{"formula": "LuCoC", "sg": "P21/c", "xc": "DFT-PBEsol", "unit cell volume (Z = 4) [Å³]": 153.5}
{"formula": "PbCaNb2O6", "sg": "P4/mmm, #123", "xc": "SevenNet-l3i5 (machine-learned potential)", "unit cell volume [Å³]": 136.2, "number of atoms in the cell": 10, "volume per atom [Å³]": 13.62}
{"formula": "TiRh2Si", "sg": "I4/mmm, #139", "xc": "DFT (r2SCAN)", "unit cell volume [Å³]": 109.0, "number of formula units Z": 2}
{"formula": "Ca3PCl3", "sg": "Cmmm, #65", "xc": "r²SCAN+SOC", "unit cell volume [Å³]": 366.7, "number of formula units Z": 2}
{"formula": "CuFeCl4", "sg": "C2/c, #15", "xc": "r²SCAN+U", "unit cell volume [Å³]": 523.4, "number of atoms in the cell": 24, "volume per atom [Å³]": 21.81}
{"formula": "Sr3P2", "sg": "Pnma, #62", "xc": "DFT (r2SCAN)", "unit cell volume [Å³]": 607.4, "number of atoms in the cell": 20, "volume per atom [Å³]": 30.37}
{"formula": "rock-salt CdS", "sg": "Fm-3m", "xc": "PBE+D3(BJ)", "unit cell volume (Z = 4) [Å³]": 158.7, "volume per atom [Å³]": 19.83}
{"formula": "CaNb3O6", "sg": "Immm, #71", "xc": "DFT (r2SCAN)", "unit cell volume [Å³]": 487.6, "number of atoms in the cell": 40, "volume per atom [Å³]": 12.19}
{"formula": "WTi2C3", "sg": "Cm, #8", "xc": "DFT-PBEsol", "unit cell volume [Å³]": 125.2, "number of formula units Z": 2}
{"formula": "LaF3", "sg": "P6_3/mmc, #194", "xc": "DFT (r2SCAN)", "unit cell volume (Z = 2) [Å³]": 109.4}
{"formula": "Sc5YN6", "sg": "C2/m, #12", "xc": "PET-MAD-S 1.6+D3(BJ) (machine-learned potential)", "unit cell volume [Å³]": 280.4, "number of atoms in the cell": 24, "volume per atom [Å³]": 11.68}
{"formula": "MnSnGeO6", "sg": "P-31c, #163", "xc": "r²SCAN+U", "unit cell volume [Å³]": 181.8, "number of atoms in the cell": 18, "volume per atom [Å³]": 10.10}
{"formula": "In2HfI6", "sg": "R-3, #148", "xc": "r²SCAN+rVV10", "unit cell volume (hexagonal axes) [Å³]": 1074, "number of formula units Z": 3}
{"formula": "hcp Os", "xc": "PBE+rVV10L", "unit cell volume (2 atoms) [Å³]": 28.39, "volume per atom [Å³]": 14.20}
{"formula": "ordered Cd0.4Zn0.6S", "sg": "C2, #5", "xc": "hybrid DFT (HSE06)", "unit cell volume (20 atoms) [Å³]": 439.9, "volume per atom [Å³]": 22.00}
{"formula": "PdSeO4", "sg": "C2/c, #15", "xc": "DFT (r2SCAN)", "unit cell volume (24 atoms) [Å³]": 369.6, "volume per atom [Å³]": 15.40}
{"formula": "wurtzite CdTe", "sg": "P6_3mc, #186", "xc": "SevenNet-l3i5 (machine-learned potential)", "unit cell volume (Z = 2) [Å³]": 145.6}
{"formula": "CdI2-type MgCl2", "xc": "rev-vdW-DF2", "unit cell volume [Å³]": 66.19, "number of formula units Z": 1}
{"formula": "AgYPo2", "sg": "P4/mmm, #123", "xc": "DFT (r2SCAN)", "unit cell volume (Z = 1) [Å³]": 124.1}
{"formula": "PbSiGeC", "sg": "I2_12_12_1, #24", "xc": "DFT-PBEsol", "unit cell volume [Å³]": 301.6, "number of formula units Z": 4}
{"formula": "BaSrH4", "sg": "P4/mmm, #123", "xc": "DFT (r2SCAN)", "unit cell volume [Å³]": 113.4, "number of formula units Z": 1}
{"formula": "tetragonal ZrO2", "xc": "DFT (LDA)", "unit cell volume (Z = 2) [Å³]": 64.91, "volume per atom [Å³]": 10.82}
{"formula": "In3AlPAs3", "sg": "R3m, #160", "xc": "DFT (LDA)", "unit cell volume (hexagonal axes) [Å³]": 613.2, "number of formula units Z": 3, "volume per atom [Å³]": 25.55}
{"formula": "IrPtAg2", "sg": "P4/mmm", "xc": "PET-OMat-S (machine-learned potential)", "unit cell volume (4 atoms) [Å³]": 65.17}
{"formula": "double perovskite Ba2ScTaO6", "sg": "Fm-3m", "xc": "MACE-MPA-0 (machine-learned potential)", "unit cell volume [Å³]": 575.0, "number of formula units Z": 4}
{"formula": "W3Pd", "sg": "Pm-3n", "xc": "LAK", "unit cell volume (Z = 2) [Å³]": 127.2, "volume per atom [Å³]": 15.90}
{"formula": "HfSSe", "sg": "P3m1, #156", "xc": "PBE+D3(BJ)", "unit cell volume (Z = 1) [Å³]": 68.58}
{"formula": "BaAu", "sg": "R-3m, #166", "xc": "hybrid DFT (HSE06)", "unit cell volume (hexagonal axes) [Å³]": 502.6, "number of formula units Z": 6}
{"formula": "Mo4GeC2Sb", "sg": "P-6m2, #187", "xc": "PET-OMAD-S (machine-learned potential)", "unit cell volume (8 atoms) [Å³]": 110.5, "volume per atom [Å³]": 13.81}
{"formula": "ordered MgTe0.75Se0.25", "sg": "P-4m2, #115", "xc": "r²SCAN+rVV10", "unit cell volume [Å³]": 251.1, "number of atoms in the cell": 8}
{"formula": "Zr2Al3C4", "sg": "P63/mmc", "xc": "DFT (r2SCAN)", "unit cell volume (Z = 2) [Å³]": 215.8}
{"formula": "Rb2MoI4Br2", "sg": "I4/mmm, #139", "xc": "DFT (r2SCAN)", "unit cell volume (Z = 2) [Å³]": 700.1}